Simulation summary

Within r2SCAN+rVV10, a-Se-As-Ge (31 at.% As and 25 at.% Ge, balance Se) (remark: a learned potential made the glass) is found to have a vibrational entropy at 300 K of 4.70 k_B per atom and a zero-point energy of 28.4 meV/atom.

amorphous zirconium tantalum oxide (Zr0.67Ta0.33O2.165) was studied in r2SCAN+rVV10 (remark: a learned potential made the glass), where its vibrational entropy at 300 K equals 2.32 k_B per atom and its zero-point energy equals 69.6 meV/atom.

amorphous In34Mg30Zn25Ga11 oxide was studied in r2SCAN+rVV10 (remark: a learned potential made the glass), where its vibrational entropy at 300 K equals 2.50 k_B per atom and its zero-point energy equals 63.5 meV/atom.

Ni-Co-B metallic glass (38 at.% Co and 16 at.% B, balance Ni) was studied in DFT (r2SCAN) (remark: a learned potential made the glass), where its vibrational entropy at 300 K equals 3.25 k_B per atom and its zero-point energy equals 45.2 meV/atom.

Within r2SCAN+rVV10, a-Al-Li-O (cation ratio Al:Li = 80:20) (remark: a learned potential made the glass) is found to have a vibrational entropy at 300 K of 1.62 k_B per atom and a zero-point energy of 89.2 meV/atom.

amorphous Lu50Ta50 oxide was studied in r2SCAN+rVV10 (remark: a learned potential made the glass), where its vibrational entropy at 300 K equals 2.61 k_B per atom and its zero-point energy equals 66.5 meV/atom.

Co-B-Fe-P metallic glass (25 at.% B, 5 at.% Fe and 5 at.% P, balance Co) was studied in DFT (r2SCAN) (remark: a learned potential made the glass), where its vibrational entropy at 300 K equals 2.80 k_B per atom and its zero-point energy equals 53.6 meV/atom.

Within r2SCAN+rVV10, amorphous Sb25Ge10Se55Te10 (remark: a learned potential made the glass) is found to have a vibrational entropy at 300 K of 5.32 k_B per atom and a zero-point energy of 23.3 meV/atom.

Within r2SCAN+rVV10, a-SiN1.222 (2.8 g/cm3) (remark: a learned potential made the glass) is found to have a vibrational entropy at 300 K of 1.25 k_B per atom and a zero-point energy of 105 meV/atom.

a-Te-Sb-S-As (25 at.% Sb, 25 at.% S and 5 at.% As, balance Te) was studied in r2SCAN+rVV10 (remark: a learned potential made the glass), where its vibrational entropy at 300 K equals 5.44 k_B per atom and its zero-point energy equals 23.0 meV/atom.

Within r2SCAN+rVV10, a-Al-Si-O (cation ratio Al:Si = 81:19) (remark: a learned potential made the glass) is found to have a vibrational entropy at 300 K of 1.58 k_B per atom and a zero-point energy of 94.2 meV/atom.

amorphous Al58Hf42 oxide was studied in r2SCAN+rVV10 (remark: a learned potential made the glass), where its vibrational entropy at 300 K equals 1.95 k_B per atom and its zero-point energy equals 80.3 meV/atom.

Fe-Co-Sc metallic glass (16 at.% Co and 15 at.% Sc, balance Fe) was studied in DFT (r2SCAN) (remark: a learned potential made the glass; some cells are partly ordered), where its vibrational entropy at 300 K equals 3.61 k_B per atom and its zero-point energy equals 35.8 meV/atom.

Within r2SCAN+rVV10, amorphous Sr31B28Al23Si18 oxynitride with 42% N (remark: a learned potential made the glass) is found to have a vibrational entropy at 300 K of 1.98 k_B per atom and a zero-point energy of 95.0 meV/atom.

Within r2SCAN+rVV10, amorphous titanium barium oxide (Ti0.51Ba0.49O1.51) (remark: a learned potential made the glass) is found to have a vibrational entropy at 300 K of 2.89 k_B per atom and a zero-point energy of 61.6 meV/atom.

Within r2SCAN+rVV10, a-Se-Ge-Te (11 at.% Ge and 8 at.% Te, balance Se) (remark: a learned potential made the glass) is found to have a vibrational entropy at 300 K of 5.27 k_B per atom and a zero-point energy of 24.9 meV/atom.

Within r2SCAN+rVV10, amorphous As28Ge8Se59S5 (remark: a learned potential made the glass) is found to have a vibrational entropy at 300 K of 4.91 k_B per atom and a zero-point energy of 27.8 meV/atom.

Within r2SCAN+rVV10, a-Se-Te-As (27 at.% Te and 14 at.% As, balance Se) (remark: a learned potential made the glass) is found to have a vibrational entropy at 300 K of 5.51 k_B per atom and a zero-point energy of 22.3 meV/atom.

Within r2SCAN+rVV10, a-Te-As (37 at.% As, balance Te) (remark: a learned potential made the glass) is found to have a vibrational entropy at 300 K of 5.72 k_B per atom and a zero-point energy of 20.2 meV/atom.

a-Se-Sb-Te-Ge (29 at.% Sb, 10 at.% Te and 8 at.% Ge, balance Se) was studied in r2SCAN+rVV10 (remark: a learned potential made the glass), where its vibrational entropy at 300 K equals 5.36 k_B per atom and its zero-point energy equals 22.6 meV/atom.

Within DFT (r2SCAN), Co-Y-B metallic glass (24 at.% Y and 7 at.% B, balance Co) (remark: a learned potential made the glass) is found to have a vibrational entropy at 300 K of 3.90 k_B per atom and a zero-point energy of 34.7 meV/atom.

a-Si0.505N0.495:H (5 at.% H, 2.860 g/cm3) was studied in r2SCAN+rVV10 (remark: a learned potential made the glass), where its vibrational entropy at 300 K equals 1.30 k_B per atom and its zero-point energy equals 109 meV/atom.

Within r2SCAN+rVV10, amorphous H50B20N18C12 at 1.810 g/cm³ (remark: a learned potential made the glass; the glass is under strong stress) is found to have a vibrational entropy at 300 K of 0.722 k_B per atom and a zero-point energy of 229 meV/atom.

Within r2SCAN+rVV10, amorphous yttrium zirconium hafnium tantalum oxide (Y0.65Zr0.19Hf0.1Ta0.06O1.705) (remark: a learned potential made the glass) is found to have a vibrational entropy at 300 K of 2.51 k_B per atom and a zero-point energy of 62.3 meV/atom.